crystal & space group & system & method & work function φ [eV] \\
\hline
TaAg$_2$(11-20) surface & P6/mmm, No. 191 & - & r2SCAN & 4.97 \\
Zr$_2$RuGa$_3$(10-10) surface & P6$_3$/mmc, No. 194 & - & r2SCAN & 3.63 \\
Y$_3$CBi(100) surface & Cmmm, No. 65 & - & r2SCAN & 2.98 \\
Ba$_3$Ag$_2$Sn$_2$(010) surface & C2/m, No. 12 & 9.9 Å film & HSE06 & 2.58 \\
Zr$_6$MoAg(100) surface & C2/m, No. 12 & 7.0 Å film & HSE06 & 3.85 \\
Zr$_2$Ge(211) surface & I4/mcm, No. 140 & - & LDA & 4.26 \\
EuCu$_4$Al$_8$(110) surface & I4/mmm, No. 139 & top layer a half-occupied layer of EuCu$_2$, then 2 Al & r2SCAN & 3.26 \\
NbAu$_4$ & - & thin film exposing the (0001) face, about 12 Å thick ({111} on the underlying cubic axes), with Hg for the outermost Au & r2SCAN & 4.28 \\